{"formula": "Zn2Pt2La", "sg": "I4/mmm, no. 139", "xc": "DFT (r2SCAN)", "N(EF) with SOC [per eV per atom]": 0.41, "cohesive energy Ec including the spin-orbit interaction [eV/atom]": 4.29}
{"formula": "NiMg3O4", "sg": "Pm-3m, no. 221", "case": "+1.5% uniaxial deformation along [110]", "xc": "DFT (r2SCAN)", "magnetic moment per atom [μB per atom]": 0.00}
{"formula": "Fr4BrCl3", "sg": "Cmmm", "xc": "r²SCAN+rVV10", "Vzz(Br) [×10²¹ V/m²]": 0.23, "EFG asymmetry parameter η at the Br site": 0.73, "Br quadrupolar coupling magnitude [MHz]": 1.75, "highest pure quadrupole resonance frequency of bromine [MHz]": 0.953}
{"formula": "C3H3CsN2O3S", "sg": "P21/c, no. 14", "xc": "r²SCAN and r²SCAN+rVV10", "ε∞": 2.56, "ionic dielectric constant": 2.00, "refractive index": 1.60, "birefringence": 0.071, "normal-incidence reflectance below the band gap": 0.053, "electronic polarizability [Å³ per formula unit]": 13.8}
{"formula": "Na3Sc3SnSe8", "sg": "R-3m", "xc": "r²SCAN+rVV10", "Sc 3d orbital occupancy per atom": 1.6, "Sn 5s orbital occupancy per atom": 1.2, "band center ε_5s − E_VBM of occupied Sn states [eV]": -7.45, "Sn 5p orbital occupancy per atom": 2.1, "Se 4p orbital occupancy per atom": 4.8, "band center ε_4p − E_VBM of occupied Se states [eV]": -2.00}
{"formula": "EuCaRb2P2", "sg": "P-4m2, no. 115", "xc": "r²SCAN+rVV10", "average volume per atom [Å3/atom]": 33.6}
{"formula": "BiAlV3", "sg": "R3m, no. 160", "xc": "r²SCAN+rVV10", "average volume per atom [Å3/atom]": 18.4}
{"formula": "PbO2", "sg": "Pnma, no. 62", "xc": "DFT (PBEsol)", "formation enthalpy [eV/atom]": -0.87, "measured": "PbO2 (tetragonal, P42/mnm): formation enthalpy = -277 kJ/mol"}